Within HSE06, CdMgTe2(100) (P-4m2, tetragonal) (terminated by a half-occupied layer of CdTe, with MgTe beneath, from the bulk band edges) is found to have a CBM depth below vacuum of 3.79 eV.

A Se vacancy in CuLa3Se7Si (P6_3, hexagonal) (Wyckoff site 6c, atomic coordinates 0.11, 0.58, 0.73) was studied in HSE06 (remark: further charges may be stable), where its E(2+/0) - E_VBM equals 0.94 eV and its E_CBM - E(2+/0) equals 1.34 eV.

Within r²SCAN, Ba8HfO24Ti7 (I4mm, tetragonal) is found to have an ab-plane effective electron mass of 0.50 m_0.

Within r²SCAN, N2TaTi3 (Cmcm, orthorhombic) is found to have a density of states at the Fermi energy of 0.40 per eV per atom.